With r2SCAN, we obtain for Sc2MgO (scandium magnesium oxide) in P63/mmc, hexagonal a calculated band gap of 0.00 eV.
Calculations on Hf4O (hafnium oxide) in Cmce, orthorhombic with r2SCAN yield a calculated band gap of 0.00 eV.
With HSE06, we obtain for Ge3Si4C3 in Cm, monoclinic ((100) in-plane biaxial strain of +0.5%) a calculated band gap of 0.00 eV.
With HSE06, we obtain for ZnPdPt2O6 (zinc palladium platinum oxide) in Cmmm, orthorhombic a calculated band gap of 2.18 eV.
Calculations on Mg2SeTe in R3m, rhombohedral with PBEsol yield a calculated band gap of 1.66 eV.
With HSE06, we obtain for NaCaYCl6 in P-31c a calculated band gap of 6.28 eV.
With r2SCAN+rVV10, we obtain for Li3YIn4 intermetallic in R-3m, rhombohedral a calculated band gap of 0.00 eV.
Calculations on WRh4Ir2Pt2 in C2/m with HSE06 yield a calculated band gap of 0.00 eV.
With PBEsol, we obtain for MgTi3N in Pm-3m a calculated band gap of 0.00 eV.
Calculations on Fe3Ni2Pd in Cmmm with HSE06 yield a calculated band gap of 0.00 eV.
Calculations on MgNb3Co8 in P3m1 with r2SCAN yield a calculated band gap of 0.00 eV.
Calculations on NaAlAs4 (sodium aluminum arsenide) in Pnma, orthorhombic with HSE06 yield a calculated band gap of 0.78 eV.
With HSE06, we obtain for TlAg2CuF8 (thallium silver copper fluoride) in I-4, tetragonal a calculated band gap of 1.09 eV.
With DD-RSH-CAM, we obtain for chalcopyrite zinc silicon nitride (P = 3 GPa) a calculated band gap of 5.36 eV.
With HSE06, we obtain for AcNiPuO6 (actinium nickel plutonium oxide) in P312, trigonal a calculated band gap of 2.69 eV.
With HSE06, we obtain for LaPtI (lanthanum platinum iodide) in P-3m1, trigonal a calculated band gap of 1.36 eV.
With HSE06, we obtain for CsK2MnBr5 in I4/mcm a calculated band gap of 4.81 eV.
With PBEsol, we obtain for Cu2InGaS4 in I-4 a calculated band gap of 0.40 eV.
Calculations on BaCr4Sb2O12 in I4/m with HSE06 yield a calculated band gap of 4.67 eV.
With HSE06, we obtain for Na2Cu(CO3)(SO4) in P21/m, monoclinic a calculated band gap of 3.68 eV.
Calculations on RbLa2AgS4 (rubidium lanthanum silver sulfide) in Cmcm, orthorhombic with HSE06 yield a calculated band gap of 2.38 eV.
Calculations on Li2SrOsCl8 in P-1 with HSE06 yield a calculated band gap of 1.94 eV.
Calculations on Ba2GeO4 in Pnma with DD-RSH-CAM+SOC yield a calculated band gap of 7.67 eV.
With LC-ωPBE, we obtain for CsNbB2O6 in Pmn21, orthorhombic (at the r2SCAN geometry) a calculated band gap of 10.35 eV.